Computed values

1. monoclinic NiSnSeS<sub>2</sub> [C2/m]: rVV10 lowest optical phonon at the zone centre (negative if imaginary) 27.74 cm⁻¹
2. monoclinic TaNO [C2/m], -4.5% strain along [001], no Poisson relaxation: r2SCAN lowest optical phonon at the zone centre (negative if imaginary) 41.26 cm⁻¹, mean electronic relative permittivity 6.763, long-wavelength refractive index (mean over directions) 2.601
3. hexagonal CrN [P-62m]: r2SCAN lowest optical phonon at the zone centre (negative if imaginary) 119.8 cm⁻¹
4. cubic PbO [P2<sub>1</sub>3]: PBEsol lowest optical phonon at the zone centre (negative if imaginary) 64.01 cm⁻¹, mean lattice thermal conductivity at 300 K 4.116 W/(m K), mean lattice thermal conductivity at 300 K with a single isotope of each element 4.124 W/(m K) [measured: PbO (phase not stated): thermal conductivity = 2.77 W/(m K) (ceramic, 311 K, not fully dense, bulk density 7.98 g/cm3, high vacuum apparatus)]
5. tetragonal CdSnN<sub>2</sub> [I-42d], at the lattice parameters of CdGeN<sub>2</sub>: WC lowest optical phonon at the zone centre (negative if imaginary) 69.74 cm⁻¹
6. monoclinic ordered Sn<sub>0.1</sub>Si<sub>0.3</sub>Ge<sub>0.6</sub> [Cm], under 8 GPa pressure: HSE06 lowest optical phonon at the zone centre (negative if imaginary) 64.55 cm⁻¹
7. RhAu [I41/amd]: PBEsol lowest optical phonon at the zone centre (negative if imaginary) 127.2 cm⁻¹
8. orthorhombic TiAg [Pmma]: EAM (force field) lowest optical phonon at the zone centre (negative if imaginary) 65.42 cm⁻¹